{"compound": "KAuH2S2", "space_group": "Pm", "system": "on the lattice of RbAuH2S2", "method": "DFT-r2SCAN", "mean electron mass [m_e]": 0.25}
{"compound": "AlTeS2", "space_group": "R-3m, no. 166", "method": "DFT-r2SCAN", "theoretical band gap [eV]": 0.00}
{"compound": "NbVO5", "space_group": "Pnma, no. 62", "method": "DD-RSH-CAM with spin-orbit coupling", "theoretical band gap [eV]": 4.58}
{"compound": "Mo3Te4Se2", "space_group": "P-6m2", "method": "r2SCAN and r2SCAN+rVV10", "electronic permittivity": 14.1, "ionic permittivity": 0.85, "refractive index": 3.76, "birefringence": 1.633, "reflectance below the gap": 0.336, "electronic polarisability [Å³ per formula unit]": 43.2}
{"compound": "Ca2Pt3InGe4", "space_group": "P-4m2, no. 115", "method": "DFT-r2SCAN", "colour CIELAB (L*)": 73, "colour CIELAB (a*)": 2, "colour CIELAB (b*)": 3, "colour CIELAB (C*)": 4}
{"compound": "MnCo2Ga4", "space_group": "P4/mmm", "method": "PBEsol+DMFT at 600 K with a fixed double counting", "magnetic ions' share of the states at the poorer edge of the gap by DMFT, taken as 0 if there is no gap or a wide band sets it [%]": 0.00}
{"compound": "Sn(NH3)ICl", "space_group": "P-1, no. 2", "method": "rev-vdW-DF2", "volume [Å³/atom]": 19.2}
{"compound": "Rb3Np2O5F2", "space_group": "I4/mmm, no. 139", "method": "DFT-r2SCAN", "nearest neighbours (Np–O) [Å]": 2.16, "nearest neighbours (Np–F) [Å]": 2.36, "nearest neighbours (Rb–F) [Å]": 2.80, "nearest neighbours (Rb–O) [Å]": 3.03}
{"compound": "Hf6ZrAl", "space_group": "Amm2", "method": "DFT-r2SCAN", "resistivity times mean free path along worst axis [×10⁻¹⁶ Ω m²]": 24.5}
{"compound": "YMg2Au2Ga2", "space_group": "R-3m, no. 166", "method": "DFT-r2SCAN", "field gradient Vzz (Ga) [×10²¹ V/m²]": 11.7, "field gradient's asymmetry (Ga)": 0.00, "quadrupole coupling size (Ga) [MHz]": 48.3, "highest NQR line (Ga) [MHz]": 24.2}
{"compound": "LaV2O6(IO3)", "space_group": "Pbcm, no. 57", "system": "Cl dopant on an O site, 4d site at (0.48, 1.0, 0.25), in equilibrium with the decomposition phases", "method": "r2SCAN with HSE06 band edges", "remark": "further charges may be stable", "formation energy with Fermi level at valence band top (charge +1) [eV]": 0.33}
{"compound": "TlAuH2Cl8", "space_group": "P-1, no. 2", "method": "r2SCAN+rVV10", "volume [Å³/atom]": 24.6}